DFT results

| formula | symmetry | theory | result |
|---|---|---|---|
| CoHf4 | No. 72 | PET-OMat-S (machine-learned potential) | cell volume V (Z = 4) 399.1 Å³; volume per atom 19.96 Å³ |
| Ti4HfN5 | No. 71 | PBEsol | volume of the conventional unit cell (20 atoms) 195.4 Å³; volume per atom 9.770 Å³ |
| BiPbO2F | No. 11 | HSE06 | unit cell volume 184.3 Å³; number of atoms in the cell 10; volume per atom 18.43 Å³ |
| CdCaGe | No. 129 | r²SCAN | cell volume V 142.2 Å³; number of formula units Z 2 |
| NaGeP | No. 198 | r²SCAN | unit cell volume 257.8 Å³; number of atoms in the cell 12 |
| sodium hexafluorobismuthate (NaBiF6) | No. 148 | PBE | unit-cell volume (hexagonal axes, 24 atoms) 453.8 Å³; volume per atom 18.91 Å³ |
| Be4CuV | No. 156 | LDA | unit cell volume (12 atoms) 108.5 Å³ |
| indium (In) | No. 139 | PBE | cell volume V 54.96 Å³; number of atoms in the cell 2 |
| ZnKPS4 | No. 11 | r²SCAN+rVV10 | unit cell volume 337.4 Å³; number of atoms in the cell 14 |
| VMg2O3 | No. 71 | PBEsol | unit cell volume (Z = 2) 112.1 Å³ |
| Rh6Ti2H | No. 225 | r²SCAN | unit cell volume (Z = 4) 455.0 Å³ |
| Zn4CdS2Te3 | No. 8 | r²SCAN+rVV10 | volume of the conventional unit cell (20 atoms) 508.8 Å³; volume per atom 25.44 Å³ |
| WTaSe4 | No. 187 | PBE+D3(BJ) | unit cell volume (Z = 1) 123.6 Å³ |
| ZnMg3Ge4As8 | No. 1 | PET-OMat-S (machine-learned potential) | cell volume V 402.0 Å³; number of formula units Z 1; volume per atom 25.13 Å³ |
| NbTaS2F4 | No. 123 | CHGNet 0.3.0 (machine-learned potential) | conventional cell volume 163.7 Å³; number of atoms in the cell 8 |
| barium pyrovanadate (Ba2V2O7) | No. 12 | PBEsol | cell volume V (Z = 2) 397.2 Å³; volume per atom 18.05 Å³ |
| In2SSe2 | No. 44 | PBEsol+D3 | unit cell volume (Z = 2) 264.7 Å³ |
| Sn3Zr4GaTe2Se2 | No. 11 | r²SCAN | volume of the unit cell 540.5 Å³; number of atoms in the cell 24 |
| WNbSSe3 | No. 156 | rVV10 | cell volume V 128.3 Å³; number of atoms in the cell 6; volume per atom 21.38 Å³ |
| SnHfSe4 | No. 2 | r²SCAN+D3(BJ) | cell volume V 156.1 Å³; number of formula units Z 1 |
| SrAg4CS | No. 187 | r²SCAN | volume of the conventional unit cell 147.8 Å³; number of atoms in the cell 7; volume per atom 21.12 Å³ |
| cubic CsSnBr3 | Pm-3m | r²SCAN+rVV10 | cell volume (Z = 1) 192.3 Å³ |
| Ni3Pt4Cr | No. 139 | LDA | volume of the unit cell (Z = 2) 202.1 Å³ |
| Ga3Mn2La3O12 | No. 146 | r²SCAN | unit-cell volume (hexagonal axes, 60 atoms) 678.6 Å³; volume per atom 11.31 Å³ |
| cubic NbBaO3 | - | PBE | unit cell volume (5 atoms) 70.41 Å³ |
| ZrGa2Si | I4/mmm | r²SCAN | volume of the conventional unit cell 133.2 Å³; number of atoms in the cell 8 |
| TiSr2O3F2 | No. 129 | HSE06 | unit-cell volume (Z = 2) 224.7 Å³ |
| NbFePb2O6 | No. 123 | PET-OMat-S (machine-learned potential) | conventional cell volume (Z = 1) 133.2 Å³ |
| Cu4AgNi | No. 8 | PBE | cell volume V (Z = 2) 153.0 Å³ |
| Sr2ZrTiO6 | Pmm2 | PBEsol | cell volume V 131.5 Å³; number of atoms in the cell 10 |
| Al2CaB2O7 | No. 155 | r²SCAN | volume of the conventional unit cell (hexagonal axes) 472.8 Å³; number of formula units Z 3 |
| GaAl2Fe9 | No. 164 | r²SCAN | unit cell volume 145.0 Å³; number of atoms in the cell 12; volume per atom 12.08 Å³ |